Calculated properties

Task: estimate the r2SCAN result for HfZn2Al5 [C2/m] (remark: elastically unstable).
Answer: single-crystal elastic constant C44 -0.9 GPa, single-crystal elastic constant C55 49.4 GPa, single-crystal elastic constant C66 50.7 GPa, single-crystal elastic constant C15 -33.3 GPa, single-crystal elastic constant C25 -3.8 GPa and single-crystal elastic constant C35 -17.8 GPa

Task: estimate the r2SCAN result for GeO8P2Pb [C2/c, #15].
Answer: single-crystal elastic constant C11 98.1 GPa, single-crystal elastic constant C12 61.1 GPa, single-crystal elastic constant C13 27.3 GPa, single-crystal elastic constant C22 237 GPa, single-crystal elastic constant C23 73.8 GPa and single-crystal elastic constant C33 143 GPa

Task: estimate the r2SCAN result for CdO5Se2 [C2/c, #15].
Answer: single-crystal elastic constant C46 8.7 GPa

Q: What does r2SCAN give for Bi2OS2 [Cmc21]?
A: The single-crystal elastic constant C11 is 111 GPa, the single-crystal elastic constant C12 is 32.7 GPa, the single-crystal elastic constant C13 is 27.1 GPa, the single-crystal elastic constant C22 is 69.2 GPa, the single-crystal elastic constant C23 is 42.5 GPa and the single-crystal elastic constant C33 is 52.2 GPa.